Simulation summary

amorphous InGaZnO4, W on Ga's site, mean over sites by DFT (r2SCAN) (remark: the same calculation in HSE06 failed its lab check; a learned potential made the glass; only 1 of 6 sites gave a value) → transition level above valence band (+1/0) 2.50 eV, transition level above valence band (0/-1) 2.52 eV
InSb2S4Cl in C2/m, O substitutional on Cl by r2SCAN+rVV10 with HSE06 band edges → transition level above valence band (0/-1) 0.01 eV, transition level below conduction band (0/-1) 2.19 eV
fluorite CaF2, La–La complex (La_Ca–La_Ca) by hybrid DFT (HSE06) (remark: the host may rearrange around La_Ca–La_Ca(-1); the host may rearrange around La_Ca–La_Ca(-2)) → transition level above valence band (-1/-2) 9.40 eV, transition level below conduction band (-1/-2) 0.05 eV
HgCd2S3 (mercury cadmium sulfide) in Cmc21, F substitutional on S, site 4a at 0 0.17 0.62 by hybrid DFT (HSE06) → transition level above valence band (+1/0) 1.60 eV, transition level below conduction band (+1/0) 0.01 eV
α-quartz SiO2 in P3221, C on O's site next to F on O's site by hybrid DFT (HSE06) (remark: C_O–F_O(0) has rearranged away from the named sites; C_O–F_O(-1) has rearranged away from the named sites) → transition level above valence band (0/-1) 4.44 eV, transition level below conduction band (0/-1) 3.34 eV
ferroelectric orthorhombic ZrO2, Zn substitutional on Zr by r2SCAN with HSE06 band edges (remark: further charges may be stable) → transition level above valence band (0/-2) 1.29 eV, transition level below conduction band (0/-2) 4.20 eV
2H-MoS2, H–F complex (H_i–F_S) by DFT (r2SCAN) → transition level above valence band (+2/0) -0.05 eV, transition level above valence band (0/-1) 0.86 eV
amorphous AlN, H on N's site, mean over sites by hybrid DFT (HSE06) (remark: this method failed its lab check in oxides; a learned potential made the glass) → transition level above valence band (+2/+1) 2.06 eV, transition level below conduction band (+2/+1) 1.46 eV, transition level above valence band (+1/0) 1.58 eV, transition level below conduction band (+1/0) 1.93 eV, transition level above valence band (+2/0) 1.82 eV, transition level below conduction band (+2/0) 1.70 eV
monoclinic HfO2 in P21/c, interstitial Cu by hybrid DFT (HSE06) → transition level above valence band (+3/+2) 0.48 eV, transition level below conduction band (+3/+2) 5.24 eV, transition level above valence band (+2/+1) 2.39 eV, transition level below conduction band (+2/+1) 3.32 eV, transition level above valence band (+1/-1) 4.82 eV, transition level below conduction band (+1/-1) 0.90 eV
amorphous O-Ga (40 at.% Ga, balance O), interstitial Ag, mean over sites by DFT (r2SCAN) (remark: the same calculation in HSE06 failed its lab check; a learned potential made the glass; only 3 of 6 sites gave a value) → transition level above valence band (+1/-1) 2.80 eV
Cu2CdGeSe2S2 in Fmm2, Ni on Cu's site by r2SCAN with HSE06 band edges → transition level above valence band (+1/0) 0.69 eV, transition level below conduction band (+1/0) 0.52 eV
Ba4Ta2O9 (barium tantalum oxide) in P63/m, vacancy on the O sublattice by DD-RSH-CAM (remark: further charges may be stable; From another starting structure this defect rearranged the whole cell, so a lower form exists, its energies are upper limits, and its levels may be wrong) → transition level above valence band (+2/+1) 4.30 eV, transition level below conduction band (+2/+1) 2.83 eV, transition level above valence band (+1/0) 4.94 eV, transition level below conduction band (+1/0) 2.19 eV, transition level above valence band (0/-1) 6.53 eV, transition level below conduction band (0/-1) 0.60 eV
Mg3Al14O24 in Cm, O vacancy, site 2a at 0.27 0 0.63 by DD-RSH-CAM (remark: further charges may be stable) → transition level above valence band (+2/+1) 4.51 eV, transition level below conduction band (+2/+1) 4.07 eV, transition level above valence band (+1/0) 5.26 eV, transition level below conduction band (+1/0) 3.32 eV
alpha-Al2O3, N–Ge complex (N_O–Ge_Al) by hybrid DFT (HSE06) → transition level above valence band (+2/+1) 0.81 eV, transition level below conduction band (+2/+1) 7.29 eV, transition level above valence band (+1/0) 1.96 eV, transition level below conduction band (+1/0) 6.14 eV, transition level above valence band (0/-2) 6.42 eV, transition level below conduction band (0/-2) 1.68 eV
rhombohedral beta-CuSCN, F substitutional on S by r2SCAN with HSE06 band edges (remark: further charges may be stable) → transition level above valence band (0/-1) 1.05 eV, transition level below conduction band (0/-1) 2.37 eV
Ca5ZnO6 (calcium zinc oxide) in C2/m, N substitutional on O, site 8j at 0.24 0.34 0.75 by hybrid DFT (HSE06) (remark: further charges may be stable) → transition level above valence band (+3/0) 1.64 eV, transition level below conduction band (+3/0) 3.51 eV, transition level above valence band (0/-1) 2.19 eV, transition level below conduction band (0/-1) 2.95 eV